DFT results

Within r2SCAN, trigonal AlNi2 (P-3m1) is found to have a ρ of 7.12 g/cc, a decomposition energy (negative if stable) of 29 meV/atom, an atomisation energy per atom of 4.78 eV per atom and a DOS at the Fermi level of 0.50 per eV per atom.